MoOCl$_{2}$ (molybdenum oxydichloride) (C2/m, monoclinic) by r²SCANh => spin contribution to the Mo magnetic moment 0.73 Bohr magnetons
monoclinic molybdenum dioxide by revPBE => spin contribution to the Mo magnetic moment 0.00 Bohr magnetons